Formula; Symmetry; Method; Electronic DOS in a window of about ±0.2 eV centered on the Fermi energy [states/eV per atom]
Co2Hf3Ge4; C2/m; BEEF-vdW; 0.586